Computed values

The XPS B 1s signal of beta-triboron silicide (reference: ZrB2, in space group 191) was studied in DFT-r2SCAN, where its electron binding energy with the valence band edge Ev taken as zero equals 186.60 eV, its XPS chemical shift equals -1.30 eV, its initial-state term of the binding energy shift ΔEB equals -1.74 eV and its screening contribution to ΔEB equals 0.44 eV.

Within r²SCAN+SOC, negative charge carriers (e⁻) in tetragonal ordered Hg0.5Cd0.5S in P-4m2, no. 115 (remark: The undoped crystal's own electrons and holes change the coefficient by 10 μV/K or more up to 10¹⁸ per cm³ at 900 K, and the second set's often at heavier doping and lower temperature too. Those values hang on the gap, and on giving electrons and holes the same relaxation time. r2SCAN usually makes a gap too narrow. HSE06 gives these bands a gap of 1.22 eV) is found to have a thermopower at 300 K for a doping level of 1e+18 cm⁻³ of -189 uV/K and a thermopower at 300 K for a doping level of 1e+19 cm⁻³ of -63 uV/K.

Within r²SCAN+U, rhombohedral Li3Cr4O8 in R-3m, no. 166 is found to have an effective mass of electrons in the (001) plane of 20 m_e and an electron effective mass along c of 27 m_e.

Within DFT-HSE06, cubic Ba2GdUO6 in Fm-3m, no. 225 is found to have a size of the largest magnetic moment inside any gadolinium atomic sphere of 6.84 μB and a size of the largest magnetic moment inside any uranium atomic sphere of 0.87 μB.

Within DFT-HSE06, rhombohedral Sr2CaV2O8 in R-3m, no. 166 is found to have a calculated lowest direct bandgap of 5.46 eV and a calculated E_gap with SO coupling of 5.24 eV.

Within r²SCAN with HSE06 band edges, triclinic Ba2BiO4 in P1, no. 1 is found to have a p-type pinning energy E_pin(p) − E_VBM of -0.48 eV and an EC − EF at the n-type dopability limit of 0.04 eV.

Within r²SCAN with HSE06 band edges, Fe on Cu's site in CuAlTeSe in Cc is found to have a ZPL energy for electron capture by the +1 charge state of 1.24 eV, a relaxation energy for electron capture in charge state +1 of 0.13 eV, a mean energy of the phonons coupled to electron capture by a center of charge +1 of 31 meV, a lower bound on the electron–phonon coupling strength (Huang–Rhys S) for electron capture at defect charge +1 of 4.2, a classical ΔEb for nonradiative electron capture at charge +1 of 2.38 eV and a peak photon energy emitted if electron capture by the +1 charge state is radiative of 1.11 eV.

tetragonal TlCl2 in I41/a, no. 88 was studied in HSEsol, where its calculated E_gap equals 3.26 eV.

HfMoSi in Ima2 was studied in DFT-r2SCAN, where its electron-phonon resistivity at 300 K equals 50.2 uOhm cm.

Within DFT-r2SCAN, monoclinic cadmium metagermanate (CdGeO3) in C2/c, no. 15 is found to have a nearest-neighbour bond length d(Ge–O) of 1.72 Å and a nearest-neighbour bond length d(Cd–O) of 2.18 Å.

Within DFT-r2SCAN, orthorhombic Ca3Pd3Ag in Cmcm, no. 63 is found to have an imaginary part of the interband dielectric function at 3 eV of 6.4 and an imaginary part of the interband dielectric function at 5 eV of 4.5.

Within DFT-r2SCAN, monoclinic Sc2MnC2 in C2/m, no. 12 is found to have a G-modulus of 83.4 GPa, an E of 202 GPa, a Poisson ratio of 0.21, a mass per unit volume of 4.11 g/cm³, a bulk modulus of 117 GPa and a universal anisotropic index of 0.25.

Within DFT-r2SCAN, Mn2Rh3In in Cmmm is found to have an elastic stiffness constant C44 of 109 GPa, an elastic stiffness constant C55 of 114 GPa and an elastic stiffness constant C66 of 59.8 GPa.

monoclinic Pb2CdPuO6 in C2/m, no. 12 was studied in DFT-r2SCAN, where its effective mass of electrons equals 13.00 m_e.

Within r²SCAN+rVV10 with HSE06 band edges, Fm-3m Tl2PtCl6(111) on R-3m KTbS2(0001) (remark: 4f levels left out) is found to have a VBO (Tl2PtCl6 relative to KTbS2) of -1.91 eV and a CBO (Tl2PtCl6 relative to KTbS2) of -2.49 eV.

Negative charge carriers (e⁻) in rhombohedral GST-124 was studied in HSE06+SOC, where its (S²σ/τ)_max at T = 300 K subject to abs(S) ≥ 100 μV/K equals 4.7 ×10¹⁰ W/(m K² s).

tetragonal Ca2CoIr3Ge4 in P-4m2, no. 115 was studied in DFT-r2SCAN, where its nearest-neighbour bond length d(Co–Ge) equals 2.43 Å, its nearest-neighbour bond length d(Ir–Ge) equals 2.43 Å and its nearest-neighbour bond length d(Ca–Ge) equals 3.18 Å.

tetragonal Ra3VO5 in I4/mcm, no. 140 was studied in DFT-HSE06, where its size of the largest magnetic moment inside any vanadium atomic sphere equals 0.72 μB.

Rh substituting for Ni in LaNiO2 in P4/mmm (1 in 8) was studied in PBEsol+DMFT, where its largest persistent d-electron local moment in the paramagnet equals 0.886 μB and its maximum short-time (τ = 0) d-shell moment equals 1.099 μB.

Hole carriers in monoclinic Zr(AsO4)F in C2/m, no. 12 was studied in r²SCAN+SOC (remark: The holes are so heavy that they may hop rather than move in bands, which the calculation assumes), where its thermopower at 900 K for a doping level of 1e+18 cm⁻³ equals 862 uV/K, its thermopower at 900 K for a doping level of 1e+19 cm⁻³ equals 663 uV/K, its thermopower at 900 K for a doping level of 1e+20 cm⁻³ equals 465 uV/K and its thermopower at 900 K for a doping level of 1e+21 cm⁻³ equals 266 uV/K.

Within r²SCAN+rVV10, orthorhombic CsK2AgBr4 in Cmcm, no. 63 is found to have a size of the K NMR quadrupolar coupling CQ of 0.876 MHz, a highest NQR transition frequency for K of 0.441 MHz, a zz component of the Ag electric-field-gradient tensor in its principal axis system of -0.52 ×10²¹ V/m² and an asymmetry parameter η of the Ag EFG tensor of 0.57.

Within r²SCAN+rVV10, tetragonal Sr3SnS4 in I4/mmm, no. 139 is found to have an energy above the convex hull of 32 meV/atom, a cohesive energy of 4.67 eV per atom, a mass per unit volume of 3.99 g/cm³ and a formation energy E_f calculated with spin–orbit coupling (SOC) of -1.966 eV per atom.

tetragonal SrSnTa2O7 in I-4m2, no. 119 was studied in DFT-r2SCAN, where its effective mass of electrons equals 0.46 m_e.

La3Ni4Si4 in Immm was studied in DFT-r2SCAN, where its imaginary part of the interband dielectric function at 3 eV equals 11 and its imaginary part of the interband dielectric function at 5 eV equals 9.0.

A Ba-on-In antisite defect (Ba_{In}) in monoclinic BaIn2O4 in P21/m, no. 11 (site 2e at 0.35 0.25 0.87) was studied in r²SCAN with HSE06 band edges, where its transition level ε(0/-1) measured from the VBM equals 1.17 eV and its transition level ε(0/-1) measured down from the CBM equals 2.53 eV.

Within DFT-r2SCAN, orthorhombic ordered AlAs0.6Sb0.4 in Imm2, no. 44 (+1% biaxial strain in the (001) plane) is found to have an E_strained − E_unstrained of 1.629 meV/atom and an average in-plane normal stress (+ tensile, − compressive) of 1.020 GPa.

a Ru3Ca gate on amorphous Al2O3 was studied in r²SCAN with HSE06 band edges (remark: a learned potential made the glass; doubtful), where its barrier height ΦBp equals 4.973 eV.

α-phosphorus(V) nitride(100) surface in C2/c, no. 15 (PN2-terminated, with PN, PN2 and N beneath, from the bulk band edges) was studied in DFT-r2SCAN, where its valence band maximum below the vacuum level equals 6.71 eV.

Within DFT-r2SCAN, rhombohedral tricalcium tellurate (Ca3TeO6) in R-3, no. 148 is found to have an E_form of -2.59 eV per atom.

Within DFT-r2SCAN, rhombohedral Sc3RhO6 in R-3, no. 148 (at 600 K) is found to have a lattice thermal conductivity (kL) of 7.6 W m⁻¹ K⁻¹, an isotopically pure lattice thermal conductivity of 7.6 W m⁻¹ K⁻¹, a lattice thermal conductivity of a polycrystal with 100 nm grains of 5.5 W m⁻¹ K⁻¹, a lattice thermal diffusivity αL of 2.3 mm²/s, a constant-volume volumetric heat capacity ρc_v of 3.30 MJ/(m³ K) and an anharmonic phonon line width in % of frequency (heat-capacity-weighted average) of 2.3.

Within DFT-r2SCAN, orthorhombic Ni2SnBi in Pmmn, no. 59 is found to have an imaginary part of the interband dielectric function at 3 eV of 18 and an imaginary part of the interband dielectric function at 5 eV of 6.6.

tetragonal Mg5PdAu4 in P4/mmm, no. 123 was studied in DFT-r2SCAN, where its ε′(633 nm) equals -26 and its imaginary permittivity ε″ at 633 nm equals 11.